We ran r²SCAN+rVV10 on K2UNp2S6 in No. 12 and found that its net moment is 0.2 μB/atom.
We ran PET-OMAD-S (machine-learned potential) on Ga4BN2P3 in R3m and found that its lowest optical phonon at the zone centre (negative if imaginary) is -232.4 cm⁻¹.
When Rb2NpBr2Cl4 in I4/mmm is calculated with r²SCAN+rVV10, the net moment is 0.0 μB/atom.
When a two-dimensional crystal of Sn4PtS9Se in No. 8 (1 layer thick) is calculated with HISS, the calculated band gap is 2.8 eV.